Calculated properties

compound, symmetry, case, theory, result
Pt3S5Se5Zr2, "P3m1, No. 156", "neutral vacancy on the Se sublattice (V_{Se}) (site 5 of 5), pure-element reservoirs, 45-atom supercell", r²SCAN+rVV10, formation energy 3.4 eV
ZrIrCu4, F-43m, -, r2SCAN, states at the Fermi level per eV per atom of its element (Zr 4d) 1.52; states at the Fermi level per eV per atom of its element (Ir 5d) 0.68; states at the Fermi level per eV per atom of its element (Cu 3d) 0.29
AgTe5, "Cmcm, No. 63", -, r²SCAN+rVV10, calculated band gap with spin-orbit coupling 0.00 eV
monolayer GeS on Tl(10-10), -, -, r²SCAN+rVV10, unrelaxed work of separation 0.468 J/m²; spacing 2.88 Å; work function of the contact 3.67 eV; change of vacuum level on adding the sheet 0.304 eV
R-3m SrCN2(01-12) on top of R-3c LaAlO3(10-14), -, -, r²SCAN+rVV10 with HSE06 band edges, valence offset (film less substrate) 0.28 eV; conduction offset (film less substrate) -0.56 eV
Rb2TlTiI6, P-1, -, r²SCAN+U+rVV10 shifted to the HSE06 gap, refractive index at long wavelengths 2.08; electronic permittivity 4.34; refractive index at 589 nm 2.27; birefringence at long wavelengths 0.055; birefringence at 589 nm 0.137; onset of direct absorption at 1 per μm 2.42 eV
Cu5S4Te, "I-4, No. 82", -, PBEsol, formation energy -0.2 eV per atom
I41/amd SrCu2O2(100) on R-3 ZnSnF6(01-12), -, -, r²SCAN+rVV10, work of separation 0.438 J/m²; shortest distance across 2.01 Å; interface dipole -1.94 eV